Computed values

hexagonal C6MoW5 in P-62m; DFT (r2SCAN); total magnetic moment per formula unit 0.00 μ_B
monoclinic Au2F6O2 in C2; r²SCAN+rVV10 (remark: the magnetic order is undecided); total magnetic moment per formula unit 0.00 μ_B
orthorhombic F5Fe4O3 in Cmcm; DFT (PBEsol) (remark: not the ground state); magnetic moment 15.81 μB/formula unit
monoclinic Br3NSe2 in P21/m; r²SCAN+D4; total magnetization 0.00 μB per formula unit